{"formula": "trigonal AlO6PaV", "sg": "No. 149", "xc": "r2SCAN meta-GGA", "energy separation between the spin-up and spin-down valence band maxima [eV]": 1.82, "CBM offset between the two spin channels [eV]": 0.55}
{"formula": "orthorhombic MnS3TlU", "sg": "No. 63", "xc": "HSE06 hybrid DFT", "computed Eg [eV]": 0.10}